Calculated properties

When Ba2MgAg2 (C2/m) is calculated with r2SCAN, the occupation n_5p per Ba atom is 6.0, the normalized first moment of the occupied Ba 5p projected density of states about EF is -14.43 eV, the occupation n_4d per Ag atom is 9.9 and the normalized first moment of the occupied Ag 4d projected density of states about EF is -5.04 eV.